DFT results

We ran r²SCAN on Al<sub>2</sub>Au<sub>4</sub>Ba<sub>3</sub>Zn<sub>2</sub> (P-3m1, #164) and found that its Fermi-level DOS projected onto Ba 5d orbitals (per eV per Ba atom) is 0.85, its Fermi-level DOS projected onto Au 5d orbitals (per eV per Au atom) is 0.068, its Fermi-level DOS projected onto Zn 3d orbitals (per eV per Zn atom) is 0.005 and its Fermi-level DOS projected onto Al 3p orbitals (per eV per Al atom) is 0.61.

We ran r²SCAN on La2Pt9Zn (Cmmm) and found that its per-atom electron population of the occupied Zn(3d) states is 10 and its Zn 3d-band center vs. E<sub>F</sub> (occupied states) is -7.16 eV.

We ran r²SCAN+U on Sr4CoSbO8 (Cmmm) (at 300 K) and found that its lattice thermal conductivity along the a axis is 1.9 W/(m·K), its κ<sub>L</sub>,b is 1.6 W/(m·K) and its κ<sub>L</sub> along c is 1.9 W/(m·K).

We ran r²SCAN on Cu<sub>2</sub>PaSn (P6<sub>3</sub>/mmc, #194) and found that its ε<sub>2</sub>^inter(3 eV) is 16 and its ε<sub>2</sub>^inter(5 eV) is 12.

When Al<sub>2</sub>NbTi<sub>3</sub> (P-3m1, #164) is calculated with GGA-PBEsol, the lowest zone-center optical phonon frequency (negative if imaginary) is 96.13 cm^-1.

We ran GGA-PBEsol on CdLaLuO<sub>6</sub>Si (R3, #146) (fixed MgLaLuSiO<sub>6</sub> cell) and found that its lowest zone-center optical phonon frequency (negative if imaginary) is 121.8 cm^-1, its average electronic part of the relative permittivity is 4.644, its n<sub>avg</sub> (long-wavelength limit, mean over directions) is 2.155 and its birefringence n<sub>∥</sub> − n<sub>⊥</sub> relative to the optic axis is -0.080.

When BiF<sub>5</sub>Sr (Pbcm, #57) is calculated with r²SCAN, the strontium electric field gradient (V<sub>zz</sub>) is 1.64 ×10²¹ V/m², the asymmetry parameter of the electric field gradient at Sr is 0.86, the Sr quadrupolar coupling magnitude is 12.1 MHz, the highest nuclear quadrupole resonance frequency of strontium is 1.89 MHz, the bismuth electric field gradient (V<sub>zz</sub>) is -46.3 ×10²¹ V/m² and the asymmetry parameter of the electric field gradient at Bi is 0.43.

When AgC<sub>5</sub>O<sub>3</sub>NH<sub>4</sub>S (C2, #5) is calculated with HSE, the ion-clamped dielectric constant is 3.05, the refractive index is 1.75, the Δn is 0.252, the below-bandgap Fresnel reflectance is 0.074 and the electronic part of the polarisability (α<sub>el</sub>) is 15.2 Å³ per formula unit.